[vdW-DF] NbAu2 in Cmcm, Cu substituting for Au, 1 in 24: density of electronic states g(E) within roughly 0.4 eV on either side of the Fermi level = 0.651 states/eV per atom